| Formula | Symmetry | Theory | Remark | Unit cell volume [Å³] | Number of atoms in the cell |
|---|---|---|---|---|---|
| Mn3AuN | P-4m2, No. 115 | SevenNet-0 (machine-learned potential) | doubtful | 61.57 | 5 |